crystal & space group & theory & result \\
\hline
Ti$_8$N$_5$ & P-4m2 & DFT (r2SCAN) & cell volume V (13 atoms) 150.0 Å³ \\
NaMnPO$_5$ & P-1 & DFT (r2SCAN) & cell volume V 165.3 Å³; number of formula units Z 2 \\
K2ThF6 & P-62m & r2SCAN+rVV10 & unit-cell volume (Z = 1) 139.2 Å³ \\
Hf$_2$ReN$_5$ & Pnnm & r2SCAN+rVV10 & unit cell volume 497.6 Å³; number of atoms in the cell 32 \\
HfO$_2$ & Pnma & r2SCAN0 & unit cell volume 167.4 Å³; number of formula units Z 4; volume per atom 13.95 Å³ \\
CrMn$_2$B$_6$ & Immm & DFT (r2SCAN) & cell volume V 131.9 Å³; number of atoms in the cell 18 \\
Y$_2$ZnAl$_3$ & Fmmm & DFT (r2SCAN) & unit-cell volume (Z = 8) 1001 Å³ \\
Co$_6$TiSiGe$_5$ & P6mm & MACE-MPA-0 (machine-learned potential) & unit cell volume (13 atoms) 168.2 Å³ \\